HfPdGe in P-62m, No. 189; r2SCAN; imaginary part of the interband dielectric function at 3 eV 17; imaginary part of the interband dielectric function at 5 eV 11